Calculated properties

According to r2SCAN meta-GGA, a neutral vacant cadmium site (site 2 of 5) in Cd5ZnS3Se3 [Cm] (24-atom cell) (remark: doubtful: the moment doesn't fit the electron count, so bands are partly filled on this k-mesh) has a total spin magnetic moment of the cell of 1.56 μ_B and a maximum site-projected spin moment of 0.298 μ_B.

According to PBEsol+D3(BJ), a lead atom occupying an aluminum lattice site (site 1 of 2) in GaAl4N2P3 [I-4m2] (1 in 20) has a total spin magnetic moment of the cell of 0.926 μ_B and a maximum site-projected spin moment of 0.156 μ_B.

According to r2SCAN meta-GGA, a neutral Te-on-Sn antisite in Tl2MnSnTe4 [I-42m] (32-atom cell) (remark: not the ground state) has a total spin magnetic moment of the cell of 20 μ_B and a maximum site-projected spin moment of 4.523 μ_B.

At the MVS level, a carbon atom occupying a nitrogen lattice site in Y4AlSiNO8 [P21/c] (1 in 4) shows a total spin magnetic moment of the cell of 1.006 μ_B and a maximum site-projected spin moment of 0.365 μ_B.

At the GGA-PBEsol level, a neutral lithium interstitial defect in yttrium(III) fluoride [P-3c1] (24-atom cell) shows a total spin magnetic moment of the cell of 1 μ_B and a maximum site-projected spin moment of 0.115 μ_B.

At the MS0 level, a gold atom occupying a germanium lattice site in scheelite-type hafnium germanate (1 in 4) shows a total spin magnetic moment of the cell of 1 μ_B and a maximum site-projected spin moment of 0.374 μ_B.

According to r2SCAN+rVV10, a rhenium atom occupying a platinum lattice site in tetragonal platinous sulfide (1 in 16) (remark: doubtful: the cell's symmetry or starting geometry may have kept it from a lower structure) has a total spin magnetic moment of the cell of 3 μ_B and a maximum site-projected spin moment of 1.792 μ_B.

According to BEEF-vdW, neutral interstitial lead in PbRuTeO6 [P312] (27-atom cell) has a total spin magnetic moment of the cell of 4 μ_B and a maximum site-projected spin moment of 1.242 μ_B.

At the DFT-LDA level, an iron atom occupying an indium lattice site in delafossite silver indium oxide (1 in 7) shows a total spin magnetic moment of the cell of 4.926 μ_B and a maximum site-projected spin moment of 3.807 μ_B.

At the r2SCAN meta-GGA level, a gallium atom occupying a lithium lattice site in ferroelectric lithium metaniobate (1 in 8) (remark: doubtful: the moment doesn't fit the electron count, so bands are partly filled on this k-mesh) shows a total spin magnetic moment of the cell of 0.783 μ_B and a maximum site-projected spin moment of 0.106 μ_B.

According to r2SCAN meta-GGA, a bismuth atom occupying a copper lattice site in H2CuSe2O6 [P21/c] (1 in 4) (remark: not the ground state) has a total spin magnetic moment of the cell of 2 μ_B and a maximum site-projected spin moment of 0.531 μ_B.

According to rVV10, P substituting for S in SnS2 [C2/m] (1 in 24) has a total spin magnetic moment of the cell of 1 μ_B and a maximum site-projected spin moment of 0.512 μ_B.

According to GGA-PBEsol, an arsenic atom occupying an oxygen lattice site (6-fold site) in tetragonal strontium titanium trioxide (1 in 24) has a total spin magnetic moment of the cell of 1 μ_B and a maximum site-projected spin moment of 0.353 μ_B.

According to N12, Bi substituting for Sn in Cu2CoSnSe4 [I-42m] (1 in 4) (remark: doubtful: the moment doesn't fit the electron count, so bands are partly filled on this k-mesh) has a total spin magnetic moment of the cell of 0.676 μ_B and a maximum site-projected spin moment of 1.806 μ_B.

According to GGA-PBEsol, a carbon atom occupying a phosphorus lattice site (site 1 of 3) in Ga6Al2N5P3 [Pm] (1 in 6) (remark: doubtful) has a total spin magnetic moment of the cell of 0.104 μ_B and a maximum site-projected spin moment of 0.040 μ_B.

At the DFT-LDA level, a chlorine atom occupying an oxygen lattice site in Ba2IrZnO6 [Fm-3m] (1 in 18) (remark: not the ground state; doubtful: the moment doesn't fit the electron count, so bands are partly filled on this k-mesh) shows a total spin magnetic moment of the cell of 5.373 μ_B and a maximum site-projected spin moment of 1.201 μ_B.

According to r2SCAN meta-GGA, an antimony atom occupying a zinc lattice site (site 2 of 6) in MgZn6Se5Te2 [R3m] (1 in 18) has a total spin magnetic moment of the cell of 1 μ_B and a maximum site-projected spin moment of 0.356 μ_B.

According to BEEF-vdW, a tantalum atom occupying a tungsten lattice site in cupric tungstate [P21/c] (1 in 4) (remark: not the ground state; doubtful: the moment doesn't fit the electron count, so bands are partly filled on this k-mesh) has a total spin magnetic moment of the cell of 4.168 μ_B and a maximum site-projected spin moment of 0.742 μ_B.

At the r2SCAN+D3(BJ)-ATM level, a zirconium atom occupying a gallium lattice site in gallium monosulfide [R-3m] (1 in 14) shows a total spin magnetic moment of the cell of 1 μ_B and a maximum site-projected spin moment of 0.456 μ_B.

At the r2SCAN+rVV10 level, a neutral Cr interstitial in CrCdO6I [P312] (27-atom cell) (remark: not the ground state) shows a total spin magnetic moment of the cell of 9 μ_B and a maximum site-projected spin moment of 2.449 μ_B.

At the r2SCAN meta-GGA level, Cl substituting for O (next to 3 Lu) in Y2LuScO6 [P-6m2] (1 in 18) (remark: doubtful) shows a total spin magnetic moment of the cell of 0.497 μ_B and a maximum site-projected spin moment of 0.028 μ_B.

According to GGA-PBEsol, a neutral vacant indium site in Cs2InF5 [P4/mmm] (32-atom cell) has a total spin magnetic moment of the cell of 3 μ_B and a maximum site-projected spin moment of 0.514 μ_B.

At the SCAN level, a neutral xenon interstitial defect in BaMnZnF6 [P312] (27-atom cell) shows a total spin magnetic moment of the cell of 15 μ_B and a maximum site-projected spin moment of 4.596 μ_B.

At the TPSS level, Bi substituting for Po in Cd2SPo [I-42d] (1 in 8) (remark: doubtful: the moment doesn't fit the electron count, so bands are partly filled on this k-mesh) shows a total spin magnetic moment of the cell of 0.774 μ_B and a maximum site-projected spin moment of 0.273 μ_B.